Simulation summary

Formula, Method, Remark, Result
SrSi on Si(110), r²SCAN with HSE06 band edges, -, Ec − EF at the interface 0.45 eV; EF − Ev at the interface 0.67 eV
monolayer SnSe on Rh(100), r²SCAN+rVV10 with HSE06 band edges, "the sheet didn't stay whole; this method failed a lab check: a barrier's change between two contacts, against spectra", Ec − EF at the interface 0.386 eV; EF − Ev at the interface 1.16 eV
fcc Pd(100) on top of skutterudite IrAs₃(100), r²SCAN+rVV10 with HSE06 band edges, this method failed a lab check: a barrier's change between two metals on one substrate, Ec − EF at the interface 1.07 eV; EF − Ev at the interface -0.34 eV
Pd(001) on InTaO4(010) (wolframite structure), r²SCAN+rVV10 with HSE06 band edges, -, Ec − EF at the interface 2.32 eV